ZrPt2Zn2 (I4/mmm)
functional: r2SCAN
bare Drude plasma energy: 5.27 eV
smallest principal value of unscreened ħω_p: 3.85 eV
energy of the lowest-lying plasmon: 13.19 eV
localised surface plasmon Q factor (−ε1/ε2) for 633 nm light: 0.08
solar absorptance αs (opaque): 40 %
luminous transmittance T_lum for a 10 nm thin film: 29 %

Pd₆Ga₂Sb (P6̄2m, #189)
functional: r2SCAN
bare Drude plasma energy: 5.03 eV
smallest principal value of unscreened ħω_p: 4.88 eV
localised surface plasmon Q factor (−ε1/ε2) for 633 nm light: 0.00
solar absorptance αs (opaque): 41 %
luminous transmittance T_lum for a 10 nm thin film: 22 %
spectral width of the hyperbolic regime: 0.00 eV

NiAs-type RhBi (P6₃/mmc, #194)
functional: r2SCAN
bare Drude plasma energy: 6.44 eV
smallest principal value of unscreened ħω_p: 5.62 eV
energy of the lowest-lying plasmon: 16.36 eV
localised surface plasmon Q factor (−ε1/ε2) for 633 nm light: 0.46
solar absorptance αs (opaque): 37 %
luminous transmittance T_lum for a 10 nm thin film: 36 %

ScMgAuGa (F-43m)
functional: r2SCAN
bare Drude plasma energy: 5.85 eV
energy of the lowest-lying plasmon: 12.83 eV
localised surface plasmon Q factor (−ε1/ε2) for 633 nm light: 0.09
solar absorptance αs (opaque): 38 %
luminous transmittance T_lum for a 10 nm thin film: 30 %
mean ε2 over 800–2500 nm (interband only, no Drude term): 29

ErNiSi₃ (Cmmm, #65)
functional: r2SCAN
bare Drude plasma energy: 4.31 eV
smallest principal value of unscreened ħω_p: 2.65 eV
energy of the lowest-lying plasmon: 17.79 eV
solar absorptance αs (opaque): 47 %
luminous transmittance T_lum for a 10 nm thin film: 22 %
spectral width of the hyperbolic regime: 0.00 eV

YSnTe (P4/nmm, #129)
functional: r2SCAN+rVV10
bare Drude plasma energy: 4.86 eV
smallest principal value of unscreened ħω_p: 1.84 eV
energy of the lowest-lying plasmon: 15.41 eV
solar absorptance αs (opaque): 50 %
spectral width of the hyperbolic regime: 0.30 eV

LaAg₅Ga₂ (Immm, #71)
functional: r2SCAN
bare Drude plasma energy: 4.89 eV
smallest principal value of unscreened ħω_p: 4.48 eV
energy of the lowest-lying plasmon: 10.08 eV
localised surface plasmon Q factor (−ε1/ε2) for 633 nm light: 1.0
solar absorptance αs (opaque): 31 %
luminous transmittance T_lum for a 10 nm thin film: 35 %

Au₂InBi (Pmmn, #59)
functional: r2SCAN
bare Drude plasma energy: 5.79 eV
smallest principal value of unscreened ħω_p: 5.48 eV
energy of the lowest-lying plasmon: 10.47 eV
localised surface plasmon Q factor (−ε1/ε2) for 633 nm light: 1.1
solar absorptance αs (opaque): 24 %
luminous transmittance T_lum for a 10 nm thin film: 22 %

Sc₄BiS₂ (Cmcm, #63)
functional: r2SCAN
bare Drude plasma energy: 2.10 eV
smallest principal value of unscreened ħω_p: 1.76 eV
energy of the lowest-lying plasmon: 17.19 eV
localised surface plasmon Q factor (−ε1/ε2) for 633 nm light: 0.03
solar absorptance αs (opaque): 50 %
luminous transmittance T_lum for a 10 nm thin film: 41 %

YMg2Zn10 (Fmmm)
functional: r2SCAN
bare Drude plasma energy: 5.26 eV
smallest principal value of unscreened ħω_p: 4.52 eV
energy of the lowest-lying plasmon: 12.26 eV
localised surface plasmon Q factor (−ε1/ε2) for 633 nm light: 0.41
solar absorptance αs (opaque): 29 %
luminous transmittance T_lum for a 10 nm thin film: 12 %

CaCoC (P2₁/c, #14)
functional: r2SCAN
bare Drude plasma energy: 1.63 eV
smallest principal value of unscreened ħω_p: 0.55 eV
energy of the lowest-lying plasmon: 11.46 eV
solar absorptance αs (opaque): 53 %
luminous transmittance T_lum for a 10 nm thin film: 33 %
spectral width of the hyperbolic regime: 0.00 eV

In₅Sn₄Bi (P4/mmm, #123)
functional: r2SCAN
bare Drude plasma energy: 8.69 eV
smallest principal value of unscreened ħω_p: 7.41 eV
energy of the lowest-lying plasmon: 12.01 eV
localised surface plasmon Q factor (−ε1/ε2) for 633 nm light: 1.1
solar absorptance αs (opaque): 14 %
luminous transmittance T_lum for a 10 nm thin film: 11 %

Ca₂Pt₂Ag (C2/c, #15)
functional: r2SCAN
bare Drude plasma energy: 3.67 eV
smallest principal value of unscreened ħω_p: 3.02 eV
energy of the lowest-lying plasmon: 8.47 eV
solar absorptance αs (opaque): 48 %
luminous transmittance T_lum for a 10 nm thin film: 33 %
spectral width of the hyperbolic regime: 0.00 eV

PuRhHg (Cmcm, #63)
functional: r2SCAN
bare Drude plasma energy: 1.88 eV
smallest principal value of unscreened ħω_p: 1.59 eV
energy of the lowest-lying plasmon: 12.11 eV
localised surface plasmon Q factor (−ε1/ε2) for 633 nm light: 0.04
solar absorptance αs (opaque): 41 %
luminous transmittance T_lum for a 10 nm thin film: 22 %

filled skutterudite Co₄SnSb₁₂
functional: r2SCAN
bare Drude plasma energy: 2.94 eV
energy of the lowest-lying plasmon: 16.53 eV
solar absorptance αs (opaque): 43 %
luminous transmittance T_lum for a 10 nm thin film: 10 %
mean ε2 over 800–2500 nm (interband only, no Drude term): 24

AgZn₅Al₆ (Cmmm, #65)
functional: r2SCAN
bare Drude plasma energy: 10.04 eV
smallest principal value of unscreened ħω_p: 9.61 eV
energy of the lowest-lying plasmon: 14.51 eV
localised surface plasmon Q factor (−ε1/ε2) for 633 nm light: 1.1
solar absorptance αs (opaque): 13 %
luminous transmittance T_lum for a 10 nm thin film: 13 %

GaTh5Se4 (I4/m)
functional: r2SCAN+rVV10
bare Drude plasma energy: 3.83 eV
smallest principal value of unscreened ħω_p: 3.23 eV
energy of the lowest-lying plasmon: 13.34 eV
localised surface plasmon Q factor (−ε1/ε2) for 633 nm light: 0.44
solar absorptance αs (opaque): 41 %
luminous transmittance T_lum for a 10 nm thin film: 46 %

Sc₂IrPd₃Si₄ (P4̄m2, #115)
functional: r2SCAN
bare Drude plasma energy: 4.43 eV
smallest principal value of unscreened ħω_p: 4.37 eV
energy of the lowest-lying plasmon: 18.82 eV
solar absorptance αs (opaque): 45 %
luminous transmittance T_lum for a 10 nm thin film: 24 %
spectral width of the hyperbolic regime: 0.00 eV

Y₂Zr₃Rh₂ (C2/m, #12)
functional: r2SCAN
bare Drude plasma energy: 2.80 eV
smallest principal value of unscreened ħω_p: 2.24 eV
energy of the lowest-lying plasmon: 13.28 eV
localised surface plasmon Q factor (−ε1/ε2) for 633 nm light: 0.13
solar absorptance αs (opaque): 41 %
luminous transmittance T_lum for a 10 nm thin film: 25 %

Mg₃Ir (P6₃/mmc, #194)
functional: r2SCAN
bare Drude plasma energy: 4.93 eV
smallest principal value of unscreened ħω_p: 4.83 eV
energy of the lowest-lying plasmon: 13.94 eV
localised surface plasmon Q factor (−ε1/ε2) for 633 nm light: 0.16
solar absorptance αs (opaque): 36 %
luminous transmittance T_lum for a 10 nm thin film: 26 %

BiSn₄Te₂Se (P2/m, #10)
functional: r2SCAN+rVV10
bare Drude plasma energy: 4.43 eV
energy of the lowest-lying plasmon: 14.78 eV
localised surface plasmon Q factor (−ε1/ε2) for 633 nm light: 0.62
solar absorptance αs (opaque): 29 %
luminous transmittance T_lum for a 10 nm thin film: 12 %
spectral width of the hyperbolic regime: 0.00 eV

SrPdAg (Cmcm, #63)
functional: r2SCAN
bare Drude plasma energy: 4.94 eV
smallest principal value of unscreened ħω_p: 3.94 eV
energy of the lowest-lying plasmon: 6.54 eV
localised surface plasmon Q factor (−ε1/ε2) for 633 nm light: 0.56
solar absorptance αs (opaque): 40 %
luminous transmittance T_lum for a 10 nm thin film: 49 %

Sc₂Mn₅B₄ (Fmmm, #69)
functional: r2SCAN
bare Drude plasma energy: 2.65 eV
smallest principal value of unscreened ħω_p: 2.50 eV
energy of the lowest-lying plasmon: 19.38 eV
solar absorptance αs (opaque): 47 %
luminous transmittance T_lum for a 10 nm thin film: 26 %
spectral width of the hyperbolic regime: 0.00 eV

La2GeSi3 (Imm2)
functional: r2SCAN
bare Drude plasma energy: 4.83 eV
smallest principal value of unscreened ħω_p: 4.71 eV
energy of the lowest-lying plasmon: 14.49 eV
localised surface plasmon Q factor (−ε1/ε2) for 633 nm light: 0.23
solar absorptance αs (opaque): 39 %
luminous transmittance T_lum for a 10 nm thin film: 29 %

Na₄Pb (I4/m, #87)
functional: r2SCAN
bare Drude plasma energy: 2.37 eV
smallest principal value of unscreened ħω_p: 2.19 eV
energy of the lowest-lying plasmon: 7.96 eV
localised surface plasmon Q factor (−ε1/ε2) for 633 nm light: 0.24
solar absorptance αs (opaque): 46 %
luminous transmittance T_lum for a 10 nm thin film: 32 %

Ga₄Al₂Bi (C2/m, #12)
functional: r2SCAN
bare Drude plasma energy: 8.42 eV
smallest principal value of unscreened ħω_p: 7.31 eV
energy of the lowest-lying plasmon: 14.17 eV
localised surface plasmon Q factor (−ε1/ε2) for 633 nm light: 1.5
solar absorptance αs (opaque): 14 %
luminous transmittance T_lum for a 10 nm thin film: 9 %

SrRhPtGe₂ (I4̄m2, #119)
functional: r2SCAN
bare Drude plasma energy: 3.97 eV
smallest principal value of unscreened ħω_p: 3.80 eV
energy of the lowest-lying plasmon: 14.17 eV
localised surface plasmon Q factor (−ε1/ε2) for 633 nm light: 0.07
solar absorptance αs (opaque): 47 %
luminous transmittance T_lum for a 10 nm thin film: 35 %

Ti4WIr (P-3m1)
functional: r2SCAN
bare Drude plasma energy: 3.52 eV
smallest principal value of unscreened ħω_p: 3.39 eV
energy of the lowest-lying plasmon: 13.66 eV
localised surface plasmon Q factor (−ε1/ε2) for 633 nm light: 0.00
solar absorptance αs (opaque): 40 %
luminous transmittance T_lum for a 10 nm thin film: 17 %

MnCrS₄ (P2/m, #10)
functional: r2SCAN+rVV10
bare Drude plasma energy: 2.21 eV
smallest principal value of unscreened ħω_p: 1.64 eV
energy of the lowest-lying plasmon: 6.87 eV
solar absorptance αs (opaque): 63 %
luminous transmittance T_lum for a 10 nm thin film: 44 %
spectral width of the hyperbolic regime: 0.00 eV

Pd₁₅ZnBi₄ (P4/mmm, #123)
functional: r2SCAN
bare Drude plasma energy: 2.81 eV
smallest principal value of unscreened ħω_p: 2.16 eV
localised surface plasmon Q factor (−ε1/ε2) for 633 nm light: 0.16
solar absorptance αs (opaque): 37 %
luminous transmittance T_lum for a 10 nm thin film: 14 %
spectral width of the hyperbolic regime: 0.00 eV

ScPtGaGe (C2/m, #12)
functional: r2SCAN
bare Drude plasma energy: 3.80 eV
smallest principal value of unscreened ħω_p: 3.34 eV
energy of the lowest-lying plasmon: 16.02 eV
solar absorptance αs (opaque): 45 %
luminous transmittance T_lum for a 10 nm thin film: 21 %
spectral width of the hyperbolic regime: 0.00 eV

BaCa₂Ga₂ (I4/mmm, #139)
functional: r2SCAN
bare Drude plasma energy: 2.65 eV
smallest principal value of unscreened ħω_p: 2.25 eV
energy of the lowest-lying plasmon: 9.96 eV
localised surface plasmon Q factor (−ε1/ε2) for 633 nm light: 0.43
solar absorptance αs (opaque): 47 %
luminous transmittance T_lum for a 10 nm thin film: 43 %